Calculated properties

IPaS4 (P2_1/m)
functional: r2SCAN+rVV10
effective electron mass in the b direction: 3.8 m₀
electron effective mass me* along the c direction: 5.7 m₀
effective electron mass along a*: 45 m₀

F4Mn3O2 (C2/m)
functional: r2SCAN+U
electron effective mass me* along the c direction: 1.3 m₀

KTiBr4 (P-1)
functional: r2SCAN+U+rVV10
electron effective mass me* along the c direction: 11 m₀

KCr3S5 (C2/m)
functional: r2SCAN
electron m* at 4° relative to the a axis: 2.0 m₀
effective electron mass in the b direction: 2.1 m₀
electron effective mass at 4° from c*: 6.8 m₀

C10H12N2O2 (P2_1)
functional: r2SCAN+rVV10
effective electron mass in the b direction: 9.8 m₀
electron m* at 3° relative to the a axis: 14 m₀

C24H34O6 (C2)
functional: r2SCAN+rVV10
effective electron mass in the b direction: 2.2 m₀
electron effective mass at 12° from c*: 17 m₀

C16H20Cl2N4O4 (C2)
functional: r2SCAN+rVV10
electron effective mass at 14° from c*: 1.6 m₀
effective electron mass in the b direction: 12 m₀
electron m* at 14° relative to the a axis: 13 m₀

Cs2H6IrNa (P-3m1)
functional: r2SCAN
electron effective mass in the ab plane: 0.48 m₀
electron effective mass me* along the c direction: 0.47 m₀

C18H20O (P-1)
functional: r2SCAN+rVV10
conduction-band effective mass at 6° to the b direction: 8.7 m₀
electron m* at 2° relative to the a axis: 17 m₀

Br2CdCsI (P2_1/m)
functional: r2SCAN+rVV10
electron effective mass along [101]: 0.40 m₀
effective electron mass in the b direction: 0.46 m₀
electron effective mass along [10−1]: 0.56 m₀

ClCrO3Sr2 (P4/nmm)
functional: r2SCAN+U
electron effective mass in the ab plane: 6.1 m₀
electron effective mass me* along the c direction: 3.5 m₀

Ba5Co4MnO14 (P2_1)
functional: r2SCAN+U
effective electron mass in the b direction: 5.7 m₀
electron effective mass along a: 6.8 m₀